Computed values

ScZr₂In₃ (space group Cmmm), -3.6% (010) biaxial strain, out-of-plane dimension fixed by PBEsol -> density of states within about 0.2 eV of the Fermi level 0.737 states/eV per atom, energy relative to the unstrained cell 41.21 meV/atom, mean in-plane stress, positive in tension -9.337 GPa
Au7Ag2 (space group P-31m) by HSE06 (remark: doubtful: it includes the strain energy of another functional's geometry) -> formation energy -0.03 eV/atom
ScZr₅Ru₆ (space group Cmmm) by r2SCAN -> formation energy -0.73 eV/atom
Na₂BaCaCl₆ (space group R3) by r²SCAN+rVV10 shifted to the HSE06 gap -> onset of direct absorption at 1 per μm 6.80 eV, computed onset above band gap 0.07 eV, onset of direct absorption at 10 per μm 7.31 eV, direct absorption at 589 nm 0.00 per μm, efficiency of an ideal solar cell 0.5 μm thick by direct absorption 0.0 %
CsSrPSe₄ (space group P2₁/m) by r²SCAN+rVV10 -> electron density of states mass 0.67 m_e, effective density of conduction states at 300 K 1.4e+19 per cm³, distance to the next conduction band 0.43 eV, hole mass 1.2 m_e, hole density of states mass 3.6 m_e, effective density of valence states at 300 K 1.7e+20 per cm³
LaMgCoAl₂ (space group P4/mmm) by r2SCAN -> mean Bader charge (La) 1.05 e, mean Bader charge (Mg) 1.40 e, mean Bader charge (Co) -4.07 e, mean Bader charge (Al) 0.81 e
CuAg₅Zn₂ (space group Amm2) by r2SCAN -> interband ε2 (0.5 eV) 32, interband ε2 (0.75 eV) 21, interband ε2 (1 eV) 36, interband ε2 (1.25 eV) 19, interband ε2 (1.5 eV) 8.8, interband ε2 (2 eV) 3.8
InGa₃PNAs₂ (space group Pmm2), 1/1 superlattice by HSE06 -> computed band gap 0.54 eV
gold monosulfide (space group C2/m), temperature: 300 K by r²SCAN+rVV10 -> median speed (heat carriers along the best direction) 2.3 km/s, median lifetime (heat carriers along the best direction) 21 ps
SrLa2S2F4 (space group I4/mmm) by r2SCAN -> elastic constant (C11) 158 GPa, elastic constant (C12) 55.8 GPa, elastic constant (C13) 64.8 GPa, elastic constant (C33) 138 GPa, elastic constant (C44) 48.7 GPa, elastic constant (C66) 50.4 GPa
MgCd₂Se₃ (space group Imm2) by r²SCAN+rVV10 -> volume 27.6 Å³/atom
RbHBrCl (space group Cm) by r²SCAN+rVV10 -> energy above hull 48 meV/atom, cohesive energy 2.78 eV/atom, density 2.61 g/cm³